Simulation summary

Task: estimate the PET-MAD-S 1.6 (machine-learned potential) result for Ag3SO4F [P-43m].
Answer: cell volume V 124.9 Å³, number of atoms in the cell 9 and volume per atom 13.88 Å³

Q: What does r2SCAN+rVV10 give for spinel MgY₂Te₄?
A: The unit cell volume is 1945 Å³, the number of atoms in the cell is 56 and the volume per atom is 34.74 Å³.